Calculated properties

GGA-PBEsol predicts that ZnGa2ZrN4 (R3m) has a highest effective piezoelectric constant e33 along any direction of 1.07 C/m2, a maximum longitudinal piezoelectric strain coefficient d of 4.3 pC/N, a highest longitudinal piezoelectric g coefficient of 18.3 mV m/N, a largest shear piezoelectric strain coefficient in any orientation of 8.5 pC/N, a hydrostatic piezoelectric coefficient dh of 0.6 pC/N and a maximum thickness-extensional electromechanical coupling coefficient k_t² of 1.3 %.